First-principles data

According to DFT-r2SCAN, HfZr6In in Cmmm, orthorhombic (Cmmm order) has a formation energy per atom of -0.11 eV/atom.
According to DFT-r2SCAN, Mn2Pd5Ga in Pbam has an electronic density of states at the Fermi level N(E_F) of 0.23 per eV per atom.
According to revTPSS, Mo2N in I41/amd, tetragonal has a shear modulus (isotropic average) of 101 GPa, a tensile modulus (isotropic) of 275 GPa, an isotropic Poisson ratio ν of 0.357, a second-order elastic constant C11 of 604 GPa, a second-order elastic constant C12 of 146 GPa and a second-order elastic constant C13 of 243 GPa. When Mo2N (fcc, Fm-3m) is measured, the Young's modulus is 401 GPa (film, nanoindentation).
At the DFT-HSE06 level, interstitial O next to interstitial O in diamond cubic Si in Fd-3m shows a defect magnetic moment μ in the q = 0 state of 0 μ_B.
According to r²SCAN + SOC, Ba2BiSbS5 in Cmc21 (remark: The undoped crystal's own electrons and holes change the coefficient by 10 μV/K or more up to 10²⁰ per cm³ at 300 K, up to 10²⁰ at 600 K and up to 10²⁰ at 900 K, and the second set's often at heavier doping and lower temperature too. Those values hang on the gap, and on giving electrons and holes the same relaxation time. r2SCAN can close a real gap. HSE06 gives these bands a gap of 0.22 eV) has a conductivity-to-relaxation-time ratio (undoped, a direction, 300 K) of 1.5 ×10¹⁸ per Ω m s, a conductivity-to-relaxation-time ratio (undoped, a direction, 600 K) of 4.0 ×10¹⁸ per Ω m s, a conductivity-to-relaxation-time ratio (undoped, a direction, 900 K) of 7.3 ×10¹⁸ per Ω m s, an intrinsic electrical conductivity in the b direction divided by the relaxation time at 300 K of 1.2 ×10¹⁸ per Ω m s, an intrinsic electrical conductivity in the b direction divided by the relaxation time at 600 K of 2.6 ×10¹⁸ per Ω m s and an intrinsic electrical conductivity in the b direction divided by the relaxation time at 900 K of 3.7 ×10¹⁸ per Ω m s.
At the HSE06 + SOC level, BiAuOS in C2/m shows an equilibrium electron-hole pair density of the undoped crystal at 300 K of 2.4e+18 cm^-3, an equilibrium electron-hole pair density of the undoped crystal at 600 K of 1e+19 cm^-3 and an equilibrium electron-hole pair density of the undoped crystal at 900 K of 2.2e+19 cm^-3.
According to PBEsol+DMFT, Mn3AlB4 in Pmmm, orthorhombic has a largest screened d-shell local moment in the paramagnetic phase of 1.365 μ_B and a largest instantaneous d-shell magnetic moment of 2.210 μ_B.
According to r²SCAN + SOC, Mg2NiCr3S8 in R-3m has a spin magnetization μ₀M of 0.36 T.